First-principles data

monoclinic VOBrCl in C2 by r2SCAN+rVV10 => volume of the conventional unit cell (16 atoms) 318.7 Å³